SnCuCsN₂ (P4̄m2, No. 115) | PET-MAD-S 1.6 (machine-learned potential) | unit cell volume 99.59 Å³ | number of formula units Z 1
MoRu5Si4 (P4/mmm) | MACE-MPA-0 (machine-learned potential) | unit cell volume (Z = 1) 130.5 Å³
PaSmN₂ (R3̄m, No. 166) | r2SCAN | unit cell volume (hexagonal axes) 187.2 Å³ | number of atoms in the cell 12
KIO2F2 (Pca21) | r2SCAN | unit cell volume (Z = 4) 419.3 Å³
In₄Bi₂S₉ (P3̄c1, No. 165) | HSE06 | unit cell volume 715.5 Å³ | number of formula units Z 2 | volume per atom 23.85 Å³
Al₂B₃P₄As (R3m, No. 160) | r2SCAN | unit cell volume (hexagonal axes) 464.4 Å³ | number of atoms in the cell 30 | volume per atom 15.48 Å³
WTlO₃ (I4₁/a, No. 88) | r²SCAN+U | unit cell volume (40 atoms) 592.4 Å³
InGaSb2 (P3m1) | PET-OMat-S (machine-learned potential) | unit cell volume (4 atoms) 133.4 Å³ | volume per atom 33.36 Å³
iron diantimonide (FeSb₂) (Pnnm, No. 58) | PET-OMat-S (machine-learned potential) | unit cell volume 122.6 Å³ | number of atoms in the cell 6 | volume per atom 20.44 Å³
W₅Ti₃ (I4̄m2, No. 119) | PET-OMAD-S (machine-learned potential) | unit cell volume (Z = 2) 249.5 Å³ | volume per atom 15.60 Å³
CuPd₄H₄ (I4/m, No. 87) | PBEsol | unit cell volume (18 atoms) 160.6 Å³ | volume per atom 8.920 Å³
AlTlAgCuS₄ (I4̄, No. 82) | PBEsol | unit cell volume 339.1 Å³ | number of atoms in the cell 16